Calculated properties

* trigonal TiSe2(0001)/wurtzite-stannite Cu2ZnSiS4(010) junction: r2SCAN+rVV10 (remark: this method failed a lab check: work of separation) ideal work of separation 0.402 J/m²
* rutile IrO2(100)/tetragonal BaSrTi2O6(100) [perovskite (110)] junction: r2SCAN+rVV10 (remark: this method failed a lab check: work of separation) ideal work of separation 2.66 J/m²
* Pt(001) on CaF2(111) (fluorite structure): r2SCAN+rVV10 (remark: this method failed a lab check: a work of adhesion's change between two substrates) ideal work of separation 0.520 J/m², work of adhesion (capped at twice the metal surface energy) 0.522 J/m², θ_c 142 °
* Ag(001) on CaMoO4(001) (scheelite structure): r2SCAN+rVV10 (remark: this method failed a lab check: a work of adhesion's change between two substrates) ideal work of separation 0.50 J/m², work of adhesion (capped at twice the metal surface energy) 0.50 J/m², θ_c 128 °
* cubic ZrO2(111)/TiO2(100) [P4_2/mnm] junction: r2SCAN+rVV10 ideal work of separation 1.50 J/m², smallest cross-interface atomic separation 1.80 Å, interfacial dipole -0.72 eV
* monoclinic As2Se3(010)/orthorhombic Zn2SnO4(010) [spinel (110)] junction: r2SCAN+rVV10 ideal work of separation 0.68 J/m², smallest cross-interface atomic separation 1.83 Å, interfacial dipole 0.21 eV
* trigonal Ag2BaS2(10-11)/orthorhombic CsPbBr3(010) junction: r2SCAN+rVV10 ideal work of separation 0.510 J/m², smallest cross-interface atomic separation 2.91 Å, interfacial dipole -0.737 eV
* cubic LaCd(111)/TiO2(101) [P4_2/mnm] junction: r2SCAN+rVV10 (remark: this method failed a lab check: work of separation) ideal work of separation 1.97 J/m²